DFT results

Formula	Space group	Method	Calculated E_gap [eV]
ZrTiPt2Sn2 intermetallic	Pm	HSE06	1.29
lead rhenium oxide (PbRe2O8)	P-3	G0W0 with spin-orbit coupling	5.94
C7H8N2S	P21/c	HSE06	3.74
Na2PoO2(OH)4	C2/c	r²SCAN+rVV10	2.05